First-principles data

AlGa₂Cu₃ in No. 123 by PBEsol → cell volume 79.40 Å³, number of atoms in the cell 6, volume per atom 13.23 Å³
Ta2ZrTiN4 in Cmmm by PBEsol → cell volume 167.7 Å³, number of formula units Z 2, volume per atom 10.48 Å³